DFT results

With MACE-MPA-0 (machine-learned potential), we obtain for Au3In3Sb2 in Pmm2 a unit cell volume of 210.0 Å³ and a number of atoms in the cell of 8. Calculations on Sn3Si3Ge2 in Cm with r2SCAN+SOC yield a unit cell volume of 416.7 Å³, a number of formula units Z of 2 and a volume per atom of 26.04 Å³. Calculations on SrAl2Si2 in P-3m1 with r2SCAN yield a unit cell volume (Z = 1) of 113.2 Å³. Calculations on LiMgPdHg in F-43m with PET-OMat-S (machine-learned potential) yield a unit cell volume of 278.4 Å³ and a number of atoms in the cell of 16. Calculations on hexagonal lanthanum(III) chloride with MACE-MPA-0 (machine-learned potential) yield a unit cell volume of 218.8 Å³, a number of atoms in the cell of 8 and a volume per atom of 27.35 Å³. With LDA, we obtain for TaAs2 in P6422 a unit cell volume of 144.8 Å³ and a number of formula units Z of 3. With PBEsol, we obtain for Cu5Co6Ga in Cmmm a unit cell volume (24 atoms) of 265.5 Å³. With r2SCAN+U, we obtain for spinel cobalt manganite a unit cell volume of 305.2 Å³ and a number of atoms in the cell of 28. With HSE06, we obtain for Ta2SiP in P4mm a unit cell volume of 61.73 Å³, a number of formula units Z of 1 and a volume per atom of 15.43 Å³. With r2SCAN, we obtain for Co5Al in P4/mmm a unit cell volume (Z = 1) of 67.27 Å³ and a volume per atom of 11.21 Å³. With r2SCAN, we obtain for BaCaSn in Pnma a unit cell volume of 457.8 Å³ and a number of formula units Z of 4. With CHGNet 0.3.0 (machine-learned potential), we obtain for HfTiSi2 in Pmc2_1 a unit cell volume of 129.3 Å³ and a number of formula units Z of 2. Calculations on Mg(CN)2 in P-3m1 with r2SCAN yield a unit cell volume of 77.65 Å³, a number of atoms in the cell of 5 and a volume per atom of 15.53 Å³. With PBE, we obtain for Ga8Al2AsP3Sb6 in P1 a unit cell volume (20 atoms) of 525.7 Å³. With r2SCAN+rVV10, we obtain for α-beryllium sulphate a unit cell volume (Z = 2) of 135.1 Å³ and a volume per atom of 11.26 Å³. With PBEsol, we obtain for La3YS6 in P3m1 a unit cell volume of 247.7 Å³ and a number of formula units Z of 1. Calculations on NaBiSe2 in R-3m with PET-OMat-S (machine-learned potential) yield a unit cell volume (hexagonal axes) of 331.1 Å³, a number of formula units Z of 3 and a volume per atom of 27.59 Å³. Calculations on Ga4AsP3 in P-43m with WC yield a unit cell volume of 169.3 Å³ and a number of formula units Z of 1. Calculations on TaZrMo2P4 in Amm2 with HSE06 yield a unit cell volume of 247.3 Å³ and a number of formula units Z of 2. Calculations on VNbMo4 in P-3m1 with HSE06 yield a unit cell volume of 91.92 Å³ and a number of atoms in the cell of 6. Calculations on Zr2Pt2SnSi in R3m with PET-OMat-S (machine-learned potential) yield a unit cell volume (hexagonal axes) of 370.2 Å³, a number of atoms in the cell of 18 and a volume per atom of 20.57 Å³. With r2SCAN, we obtain for HoMoB4 in Pbam a unit cell volume of 251.3 Å³ and a number of formula units Z of 4. With r2SCAN, we obtain for Ba6Sr2Cu7CoO24 in Pmm2 a unit cell volume (Z = 2) of 978.4 Å³. Calculations on Y2S2Te in P-3m1 with optB88-vdW yield a unit cell volume of 132.4 Å³ and a number of atoms in the cell of 5.